Simulation summary

Y₄ZnAl intermetallic [P4/mmm] was studied in DFT-r2SCAN, where its electrons outside the atoms per formula unit equals 0.26.